Simulation summary

NH4C2HO4 in P21/c was studied in r2SCAN+rVV10, where its elastic constant (C44) equals 8.6 GPa, its elastic constant (C55) equals 21.9 GPa, its elastic constant (C66) equals 10.1 GPa, its elastic constant (C15) equals 13.4 GPa, its elastic constant (C25) equals 9.5 GPa and its elastic constant (C35) equals 17.0 GPa.
RhNiGe2 in Pmc2_1 was studied in r2SCAN, where its volume equals 14.2 Å³ per atom.
Within r2SCAN + SOC, hole-type charge carriers in CdYbGe in P-62m (remark: The undoped crystal's own electrons and holes change the coefficient by 10 μV/K or more up to 10²¹ per cm³ at 300 K, up to 10²¹ at 600 K and up to 10²¹ at 900 K, and the second set's often at heavier doping and lower temperature too. Those values, of which some even have their sign reversed, hang on the overlap, and on giving electrons and holes the same relaxation time. r2SCAN can close a real gap) is found to have a Seebeck coefficient at 300 K (doping 1e+18 per cm³) of -109 μV/K, a Seebeck coefficient at 300 K (doping 1e+19 per cm³) of -108 μV/K, a Seebeck coefficient at 300 K (doping 1e+20 per cm³) of -104 μV/K and a Seebeck coefficient at 300 K (doping 1e+21 per cm³) of -66 μV/K.
ZnIr2V in P4/mmm was studied in r2SCAN, where its log moment slope with log volume equals 1.91 and its hydrostatic bulk modulus equals 244 GPa.
The (110) surface plane of half-Heusler BiRhZr (terminated by BiRhZr over BiRhZr, from the bulk band edges) was studied in r2SCAN, where its surface ionization energy equals 4.15 eV.
Within r2SCAN, Sn4Zn3AgBa2 in P-4m2 is found to have a nearest neighbours (Zn–Sn) of 2.68 Å, a nearest neighbours (Ag–Sn) of 2.80 Å and a nearest neighbours (Ba–Sn) of 3.62 Å.
Within r2SCAN, Ag2Ca5N4 in P4/ncc is found to have a volume of 18.9 Å³ per atom.
Zn3(AsO4)2·8H2O in C2/m was studied in r2SCAN+rVV10, where its highest phonon frequency equals 3518 cm-1, its highest longitudinal phonon frequency at gamma equals 3516 cm-1, its mean phonon frequency equals 953 cm-1, its Debye temperature of the mean phonon frequency equals 1828 K, its widest phonon gap equals 1439 cm-1 and its zero point energy equals 177.2 meV/atom.
Substitutional chromium on the antimony site in Sb8Se9S3 in P-1 was studied in r2SCAN+rVV10, against HSE06's band edges, where its defect's acceptor level, above the valence-band top equals 1.17 eV, its defect's deepest level, from the nearer band edge equals 0.32 eV, its peak of the defect's emission equals 0.72 eV and its defect's classical barrier to capture equals 0.29 eV.
Within r2SCAN, AlSc3 in Pm-3m is found to have a magnetic moment of 0.44 μB per atom.
CrB-type YSi in Cmcm (uniaxial [100] strain of +1.6%) was studied in PET-OMat-S (machine-learned potential), where its volume equals 21.9 Å³ per atom.
SnZn2SiN4 in P2_1/c was studied in r2SCAN+rVV10, where its formation energy equals -0.53 eV per atom.
Substitutional oxygen on the fluorine site in rutile ZnF2 in P4_2/mnm (growth conditions giving the lowest defect formation energy) was studied in r2SCAN with HSE06 band edges (remark: further charges may be stable), where its formation energy with Fermi level at valence band top (charge +1) equals 1.75 eV, its formation energy with Fermi level at valence band top (charge 0) equals 1.64 eV and its formation energy with Fermi level at valence band top (charge -1) equals 4.89 eV.
AsOF in Cc (at 4 gigapascals) was studied in r2SCAN+D3(BJ), where its electron effective mass equals 1.00 electron masses.
Within r2SCAN+rVV10, SnTe2 in P-3m1 is found to have a barrier to sliding of 2.64 meV/Å² and a barrier to sliding, at the harder gap if there are two of 2.64 meV/Å².
Within r2SCAN, W4Fe2C in Fd-3m is found to have a magnetic moment of 0.60 μB per atom.